## BaNiSn3 in I4mm
GGA-PBEsol results
phonon-limited resistivity at 300 K along the best direction: 17.35 μΩ cm
ratio of the highest to the lowest resistivity by direction: 1.44
phonon-limited resistivity at 77 K by Ziman's formula: 3.75 μΩ cm
rise of the phonon-limited resistivity with temperature at 300 K: 0.348 % per K
Drude lifetime of the electrons at 300 K: 14.5 fs
plasma energy in PBEsol: 4.19 eV